Simulation summary

niobium diboride (NbB2) in P63/mmc was studied in DFT (LDA), where its unit cell volume equals 114.0 Å³ and its number of atoms in the cell equals 12.

Within DFT (r2SCAN), NiZnC6N6 in Fm-3m is found to have a volume of the unit cell (Z = 4) of 1088 Å³ and a volume per atom of 19.43 Å³.

silicon(IV) oxide (SiO2) in P21/c was studied in optPBE-vdW, where its volume of the unit cell (Z = 8) equals 332.8 Å³.

Within SevenNet-l3i5 (machine-learned potential), CSi11 in P3m1 is found to have a conventional cell volume (12 atoms) of 225.8 Å³ and a volume per atom of 18.81 Å³.

Within SevenNet-0+D3(BJ) (machine-learned potential), hafnium zirconate (HfZrO4) in I41/a is found to have a unit-cell volume of 270.2 Å³, a number of atoms in the cell of 24 and a volume per atom of 11.26 Å³.

Within PET-OMAD-S (machine-learned potential), TlBi2 in P6/mmm is found to have a volume of the conventional unit cell of 91.20 Å³ and a number of atoms in the cell of 3.

Ti3MoNi2 in P4/mmm was studied in DFT (PBEsol), where its volume of the conventional unit cell equals 83.17 Å³, its number of formula units Z equals 1 and its volume per atom equals 13.86 Å³.

quadruple perovskite CaMn3V4O12 was studied in DFT (PBE), where its cell volume equals 410.6 Å³ and its number of formula units Z equals 2.

Within DFT (PBEsol), Na2HF in P4/mmm is found to have a unit cell volume (Z = 1) of 51.74 Å³ and a volume per atom of 12.93 Å³.

Within DFT (r2SCAN), NaGaOSe in R3m is found to have a volume of the unit cell (hexagonal axes) of 815.8 Å³, a number of atoms in the cell of 36 and a volume per atom of 22.66 Å³.

Within optB88-vdW, HfZr2CN2 in Immm is found to have a unit cell volume of 147.5 Å³ and a number of formula units Z of 2.

Within GFN1-xTB (tight binding), Nb7W in I4/mmm is found to have a volume of the unit cell of 295.0 Å³, a number of atoms in the cell of 16 and a volume per atom of 18.43 Å³.

Within r²SCAN+D3(BJ)-ATM, SrCuGe in P63/mmc is found to have a unit cell volume of 138.3 Å³ and a number of formula units Z of 2.

Within DFT (r2SCAN), CaBiTe4 in P-3m1 is found to have a unit cell volume of 418.9 Å³, a number of atoms in the cell of 12 and a volume per atom of 34.91 Å³.

PtTe in R-3m was studied in DFT (PBEsol), where its unit-cell volume (hexagonal axes) equals 269.6 Å³ and its number of atoms in the cell equals 12.

Ti3VC2P2 in P-3m1 was studied in DFT (PBEsol), where its unit cell volume (16 atoms) equals 189.2 Å³.